DFT results

According to r²SCAN, Rb4MgF6 in R-3c has a ΔE<sub>hull</sub> of 27 meV/atom, a cohesive energy per atom of 4.07 eV/atom and a mass density of 3.85 g/cm^3.
According to r2SCAN+rVV10, BaO in P6<sub>3</sub>/mmc, No. 194 has a ΔE<sub>hull</sub> of 69 meV/atom, a cohesive energy per atom of 5.30 eV/atom and a mass density of 5.19 g/cm^3. Experimentally, BaO (Fm-3m) has a cohesive energy of 983 kJ/mol, or 5.09 eV per atom (298.15 K, enthalpy of atomisation at 298 K). Experimentally, BaO (rock salt, Fm-3m) has a density of 5.992 g/cm³ (298 K, X-ray density).
According to r²SCAN, ScYF<sub>6</sub> in Fm-3m, No. 225 has a ΔE<sub>hull</sub> of 53 meV/atom, a cohesive energy per atom of 6.00 eV/atom and a mass density of 2.79 g/cm^3.
According to r2SCAN+rVV10, RaCs<sub>6</sub>Br<sub>8</sub> in R-3, No. 148 has a ΔE<sub>hull</sub> of 60 meV/atom, a cohesive energy per atom of 3.30 eV/atom, a mass density of 4.07 g/cm^3 and a formation enthalpy with spin-orbit coupling of -2.088 eV/atom.
According to r2SCAN+U, LiTl2PuBr6 in P21/c has a ΔE<sub>hull</sub> of 28 meV/atom and a mass density of 5.83 g/cm^3.
According to r2SCAN+rVV10, CrLa<sub>6</sub>Ge<sub>2</sub>Se<sub>14</sub> in P1, No. 1 has a ΔE<sub>hull</sub> of 6 meV/atom, a cohesive energy per atom of 4.98 eV/atom and a mass density of 5.84 g/cm^3.
At the r2SCAN+rVV10 level, Cs2CoS2 in Ibam shows a ΔE<sub>hull</sub> of 0.0 meV/atom, a cohesive energy per atom of 3.61 eV/atom and a mass density of 4.21 g/cm^3.
According to r²SCAN, KTl2YF6 in P21/c has a ΔE<sub>hull</sub> of 45 meV/atom, a cohesive energy per atom of 4.56 eV/atom, a mass density of 5.52 g/cm^3 and a formation enthalpy with spin-orbit coupling of -3.083 eV/atom.